formula & space group & functional & result \\
\hline
Y3GaAlN5 & I4mm, no. 107 & DFT-PBEsol & cell volume V 255.8 Å³; number of atoms in the cell 20 \\
Li6Ir2Ga & R-3m, no. 166 & DFT-r2SCAN & unit-cell volume (hexagonal axes, 27 atoms) 363.4 Å³ \\
ScIn3N4 & P-43m, no. 215 & SCAN & volume of the conventional unit cell 122.1 Å³; number of formula units Z 1; volume per atom 15.26 Å³ \\
AlSb & R-3m, no. 166 & r2SCAN+D3(BJ) & unit cell volume (hexagonal axes, Z = 6) 277.9 Å³; volume per atom 23.16 Å³ \\
Mn3Au11 & C2/m, no. 12 & DFT-r2SCAN & unit-cell volume 476.6 Å³; number of formula units Z 2; volume per atom 17.02 Å³ \\
LaNiO2(O2) & P-1, no. 2 & r2SCAN+U & unit cell volume 77.34 Å³; number of atoms in the cell 6; volume per atom 12.89 Å³ \\
CuPt-ordered InGaSb2 & - & PET-MAD-S 1.6 (machine-learned potential) & unit cell volume (hexagonal axes, 12 atoms) 384.1 Å³ \\
Sr2In3GaO8 & R-3m, no. 166 & DFT-HSE06 & cell volume (hexagonal axes) 604.0 Å³; number of formula units Z 3; volume per atom 14.38 Å³ \\